Computed values

With r2SCAN meta-GGA, we obtain for GaBPSb [I212121, No. 24] a cell volume V of 302.8 Å³ and a number of atoms in the cell of 16.
With r²SCAN+rVV10, we obtain for SiTeS4 [I4/mcm, No. 140] a cell volume V (24 atoms) of 582.5 Å³.
Calculations on stannite copper zinc silicon sulfide [I-42m, No. 121] with HSE06 hybrid DFT (remark: doubtful: the cell isn't fully relaxed) yield a cell volume V (16 atoms) of 292.2 Å³ and a volume per atom of 18.26 Å³.
With r2SCAN meta-GGA, we obtain for BeMnB3 [Pmn21, No. 31] a cell volume V of 75.20 Å³, a number of formula units Z of 2 and a volume per atom of 7.520 Å³.